Calculated properties

Cu2FeCrO4 in P-3m1 by r2SCAN+U → nearest neighbours (Cu–O) 1.83 Å, nearest neighbours (Cr–O) 2.00 Å, nearest neighbours (Fe–O) 2.03 Å